First-principles data

Formula & Space group & Functional & Result \\
\hline
CdS$_{2}$TeZn$_{2}$ & No. 156 & r2SCAN & volume of the unit cell (Z = 1) 146.7 Å³; volume per atom 24.45 Å³ \\
Hf$_{3}$PtRu$_{2}$ & No. 123 & r2SCAN & volume of the unit cell (Z = 1) 103.9 Å³ \\
CdCu$_{2}$SnTe$_{4}$ & No. 121 & AM05 & volume of the unit cell 486.4 Å³; number of atoms in the cell 16 \\
CrMg$_{3}$O$_{6}$ & No. 148 & r2SCAN & volume of the unit cell (hexagonal axes, Z = 6) 606.0 Å³ \\
Li2CoFeO4 & I-4m2 & r2SCAN & volume of the unit cell 139.8 Å³; number of atoms in the cell 16 \\
B2 cobalt aluminide & - & LDA & volume of the unit cell (2 atoms) 21.80 Å³ \\
paratellurite (tellurium dioxide) & - & r2SCAN0 & volume of the unit cell 178.0 Å³; number of formula units Z 4; volume per atom 14.83 Å³ \\
PPb & No. 160 & r2SCAN & volume of the unit cell (hexagonal axes, Z = 6) 346.2 Å³; volume per atom 28.85 Å³ \\
NdO$_{6}$Sc$_{2}$Y & No. 105 & r2SCAN & volume of the unit cell (Z = 4) 507.2 Å³ \\
BGaIn$_{4}$P$_{6}$ & No. 21 & PET-OMat-S (machine-learned potential) & volume of the unit cell (Z = 2) 539.7 Å³ \\
CsSnBr3 & R-3c & r2SCAN & volume of the unit cell (hexagonal axes, 30 atoms) 1179 Å³ \\
GaNbO$_{4}$ (gallium niobate) & No. 119 & PBEsol & volume of the unit cell (12 atoms) 146.0 Å³; volume per atom 12.16 Å³ \\
brownmillerite Sr2In2O5 & Ima2 & r2SCAN & volume of the unit cell (36 atoms) 561.6 Å³; volume per atom 15.60 Å³ \\
Au$_{2}$MgScY & No. 119 & HSE06 & volume of the unit cell (10 atoms) 223.8 Å³ \\
AsB$_{2}$P & No. 115 & PET-OMAD-S (machine-learned potential) & volume of the unit cell (Z = 1) 50.23 Å³; volume per atom 12.56 Å³ \\
Cd1 Mo1 O6 Te1 & P-42$_1$m & r2SCAN+rVV10 & volume of the unit cell (Z = 2) 248.9 Å³ \\
Sb$_{3}$ScSeTe$_{2}$ & No. 160 & PBE+D3(BJ) & volume of the unit cell (hexagonal axes) 585.9 Å³; number of formula units Z 3 \\
CdPb$_{2}$S$_{2}$Se & No. 164 & PBEsol & volume of the unit cell (6 atoms) 146.5 Å³; volume per atom 24.42 Å³ \\
Co$_{5}$Si & No. 65 & r2SCAN & volume of the unit cell 130.2 Å³; number of formula units Z 2 \\
MoS$_{4}$Zr & No. 10 & rev-vdW-DF2 & volume of the unit cell (6 atoms) 116.1 Å³ \\
B$_{3}$HZr$_{2}$ & No. 166 & r2SCAN & volume of the unit cell (hexagonal axes) 358.9 Å³; number of atoms in the cell 36 \\
H$_{2}$SnTa$_{3}$ & No. 155 & r2SCAN & volume of the unit cell (hexagonal axes) 473.8 Å³; number of formula units Z 6; volume per atom 13.16 Å³ \\
Cd$_{3}$S$_{2}$Se$_{3}$Zn$_{2}$ & No. 8 & r2SCAN & volume of the unit cell 496.5 Å³; number of atoms in the cell 20 \\
AsLaMn & No. 38 & PBE & volume of the unit cell (6 atoms) 136.2 Å³; volume per atom 22.70 Å³ \\
AuSi4P2 & C2/m & SevenNet-0 (machine-learned potential) & volume of the unit cell (14 atoms) 240.2 Å³ \\
Ge$_{2}$Si$_{4}$W$_{3}$ & No. 12 & PET-MAD-S 1.6 (machine-learned potential) & volume of the unit cell (18 atoms) 250.4 Å³; volume per atom 13.91 Å³ \\
Hg$_{4}$MgSe$_{5}$ & No. 160 & PBEsol & volume of the unit cell (hexagonal axes) 848.8 Å³; number of atoms in the cell 30 \\
B1 titanium monoxide & - & PBE & volume of the unit cell (Z = 4) 78.48 Å³ \\
LiBiS2 & I41/amd & r2SCAN+rVV10 & volume of the unit cell 340.8 Å³; number of atoms in the cell 16 \\
CdZnSe2 & P3m1 & CHGNet 0.3.0 (machine-learned potential) & volume of the unit cell 106.3 Å³; number of atoms in the cell 4; volume per atom 26.59 Å³ \\
SrAg2As2 & P4/nmm & PET-OMat-S (machine-learned potential) & volume of the unit cell (Z = 2) 227.4 Å³ \\
Zr3InC & Pm-3m & PET-MAD-S 1.6 (machine-learned potential) & volume of the unit cell (Z = 1) 96.08 Å³ \\